First-principles data

Compound & Space group & System & Method & Remark & Result \\
\hline
GeSbTe glass (atomic ratio Ge:Sb:Te = 11:51:38) & - & - & r2SCAN+rVV10 & a learned potential made the glass & material density 5.961 g/cm^3; Young's modulus of elasticity 27.257 GPa; average coordination number Z 2.900; average bond length 2.861 Å; formation energy E_f 0.063 eV per atom \\
CaRu2O6 & Pnma & at 600 K & r2SCAN meta-GGA & - & lattice thermal conductivity κL of an individual 100 nm crystallite along the a axis 2.7 W/(m K); lattice thermal conductivity κL of an individual 100 nm crystallite along the b axis 4.3 W/(m K); intragranular κ_lat along the c axis (grain size 100 nm) 2.6 W/(m K) \\
orthorhombic K2BePo2 & Ibam, no. 72 & - & r2SCAN+rVV10 & - & average K Bader charge 0.78 e; average Be Bader charge 1.44 e; average Po Bader charge -1.50 e \\
monoclinic Sc6Bi2SbSe3 & C2/m, no. 12 & - & r2SCAN meta-GGA & - & cell volume per atom 23.3 A^3/atom \\
triclinic Ti3Te4S2 & P1, no. 1 & - & HSE06+D3(BJ) & - & E_form -0.95 eV per atom \\
monoclinic La7Fe4C9 & C2/m, no. 12 & - & r2SCAN meta-GGA & - & elastic tensor component C44 29.1 GPa; elastic tensor component C55 54.9 GPa; elastic tensor component C66 26.0 GPa; elastic tensor component C15 10.4 GPa; elastic tensor component C25 3.9 GPa; elastic tensor component C35 -28.4 GPa \\
tetragonal LaPtGe3 & I4mm, no. 107 & - & SevenNet-l3i5 (machine-learned potential) & - & G_VRH 18.96 GPa; VRH-averaged elastic modulus E 53.32 GPa; C11 126.6 GPa; C12 83.98 GPa; C13 78.08 GPa; C33 120.6 GPa \\
Mn5PdPt4 & Pmmm & - & r2SCAN meta-GGA & - & highest spin moment in any atom-centred sphere 4.07 μB \\
ScB12 & Fm-3m & - & r2SCAN meta-GGA & - & average Sc Bader charge 1.77 e; average B Bader charge -0.15 e \\
orthorhombic YAlTe3 & Ama2, no. 40 & - & r2SCAN and r2SCAN+rVV10 & signs depend on the cell's orientation & electronic contribution to the Pockels coefficient r33 2.05 pm/V; electronic contribution to the Pockels coefficient r51 -1.33 pm/V; electronic contribution to the Pockels coefficient r23 -0.12 pm/V; electronic contribution to the Pockels coefficient r13 -1.34 pm/V; electronic contribution to the Pockels coefficient r42 -0.09 pm/V \\
Sc3Cu2Zn3 & P-62m & - & r2SCAN meta-GGA & - & E_form -0.29 eV per atom \\
monoclinic La3BiPd4O10 & Pm, no. 6 & - & Meep, on r2SCAN with the gap of HSE06 & - & extinction ratio of the wire-grid polariser at a wavelength of 193 nm 39.2 dB; WGP transmittance at 193 nm 26 % \\
Rb2MnHCl6 & I4/mmm & - & r2SCAN+U+rVV10 shifted to the HSE06 gap & - & index of refraction at 589 nm for light polarized perpendicular to the c-axis 2.02; RI at 589 nm (along c) 1.84 \\
cubic K2TaBr6 & Fm-3m, no. 225 & - & WC & without LO-TO splitting & top zone-centre optical mode 219 cm^-1 \\
rhombohedral ordered In0.5Ga2.5BSb4 & R3m, no. 160 & under uniaxial strain of -2% in the [11-20] direction & DFT (PBEsol) & - & min. optical phonon freq. at Γ (imag. as negative) 22.30 cm^-1 \\
monoclinic Ca2V2O7 & C2/m, no. 12 & vanadium-on-calcium antisite & r2SCAN with HSE06 band edges & - & emission bandwidth at 300 K for electron capture by a center of charge +2 0.59 eV \\
orthorhombic Ti5VNiPd & Pmm2, no. 25 & - & PET-OMat-S (machine-learned potential) & - & min. optical phonon freq. at Γ (imag. as negative) 135.7 cm^-1 \\
BaLa4Mg5 & P4/mmm & - & r2SCAN meta-GGA & - & nearest-neighbour bond length d(La–Mg) 3.44 Å; nearest-neighbour bond length d(Ba–Mg) 3.77 Å \\
trigonal BaAs2O6 (10-11) & P-31m, no. 162 & - & r2SCAN meta-GGA & - & surface energy 0.62 J/m2 \\
rhombohedral RbAg2InBr6 & R3, no. 146 & - & r2SCAN+rVV10 & - & cell volume per atom 30.2 A^3/atom \\
orthorhombic ZrSnTe3 & Pnma, no. 62 & - & r2SCAN+rVV10 shifted to the HSE06 gap & - & calculated offset of the absorption onset above the band gap 0.05 eV; direct absorption onset at α = 10 μm⁻¹ 1.18 eV; 589 nm absorption coefficient due to k-conserving transitions 36 per μm; ideal solar cell efficiency for a 0.5 μm thick absorber with direct absorption only 19.0 % \\
cubic SrCaHfSnO6 & F-43m, no. 216 & - & r2SCAN meta-GGA & - & E above hull 96 meV per atom; atomization energy per atom 6.04 eV per atom; D_calc 6.42 g/cm^3; formation energy per atom including spin-orbit coupling -2.981 eV per atom \\
monoclinic CsMnSe2 & C2/c, no. 15 & - & r2SCAN+rVV10 shifted to the HSE06 gap & - & long-wavelength refractive index 2.46; high-frequency dielectric constant 6.04; optical constant n at 589 nm 2.57; optical anisotropy Δn in the long-wavelength limit 0.543; birefringence at a wavelength of 589 nm 0.965; direct absorption onset at α = 1 μm⁻¹ 1.14 eV \\
rhombohedral GaSiTe & R-3m, no. 166 & - & r2SCAN+rVV10 & - & shear modulus of elasticity 25 GPa; Young's modulus of elasticity 60 GPa \\
orthorhombic Nb3VNi8 & Immm, no. 71 & - & DFT (PBEsol) & doubtful: it relaxed to a cell whose proportions differ from the given one's by over 8% & calculated E_gap 0.00 eV \\
amorphous B45Al32Y23 oxide & - & - & r2SCAN+rVV10 & a learned potential made the glass & dielectric constant (electronic part) 2.83; static dielectric constant κ 8.57 \\
monoclinic Ba6AuZn2N & P21/c, no. 14 & - & r2SCAN meta-GGA & - & average Ba Bader charge 1.05 e; average Au Bader charge -1.29 e; average Zn Bader charge -1.57 e; average N Bader charge -1.87 e \\
cubic PdGeTe & F-43m, no. 216 & - & HISS+SOC & - & calculated E_gap 0.00 eV \\
tetragonal AgCuMgSiTe4 & I-4, no. 82 & - & r2SCAN+rVV10 & - & lattice thermal conductivity κa at 300 K from r2SCAN BTE calculations 2.48 W/(m K); κL along b at 300 K (r2SCAN, phonon BTE) 2.48 W/(m K); κph ∥ c (300 K, BTE, r2SCAN) 1.82 W/(m K); r2SCAN BTE mean free path Λ50 at 50% thermal conductivity accumulation at 300 K 64.1 nm; average LTC at 300 K excluding isotope scattering, from r2SCAN Boltzmann transport calculations 2.30 W/(m K); four-phonon scattering fraction for heat-carrying modes at 300 K from the Boltzmann transport equation with r2SCAN 20.7 % \\
CsBaLaTe7 & Cmcm & - & rev-vdW-DF2 & - & E_form -0.93 eV per atom \\
CsCuC2 & P42/mmc & +1.5% uniaxial strain along [110] & DFT (PBEsol) & - & min. optical phonon freq. at Γ (imag. as negative) 28.01 cm^-1; one-third of the trace of the high-frequency dielectric tensor 3.785; n_avg (long-wavelength limit, mean over directions) 1.946 \\
YPd3(100) grown on BaH2(100) & - & - & r2SCAN+rVV10 & - & minimum atom–atom distance between film and substrate 1.73 Å; interface dipole 2.10 eV \\